{"formula": "Fe4B6O12S", "sg": "Cm, monoclinic", "xc": "r²SCAN+U", "effective density of valence states at 300 K [per cm³]": 1.4e+21, "distance to the next valence band of its spin [eV]": 0.05, "distance to the valence top of the other spin [eV]": 0.01}
{"formula": "Ag2GeTe3", "sg": "Cmc21, orthorhombic", "case": "holes in the valence band", "xc": "HSE06 + SOC", "Seebeck coefficient at 300 K (doping 1e+18 per cm³) [μV/K]": 381, "Seebeck coefficient at 300 K (doping 1e+19 per cm³) [μV/K]": 200, "Seebeck coefficient at 300 K (doping 1e+20 per cm³) [μV/K]": 88, "Seebeck coefficient at 300 K (doping 1e+21 per cm³) [μV/K]": 36}
{"formula": "TlKTe", "sg": "Pnma, orthorhombic", "xc": "r²SCAN+rVV10", "mean Bader charge (K) [e]": 0.80, "mean Bader charge (Tl) [e]": 0.25, "mean Bader charge (Te) [e]": -1.04}
{"formula": "YbLiO2", "sg": "I41/amd, tetragonal", "xc": "r2SCAN", "mean Bader basin volume (Li) [Å³]": 3.5, "mean Bader basin volume (Yb) [Å³]": 11.9, "mean Bader basin volume (O) [Å³]": 16.2}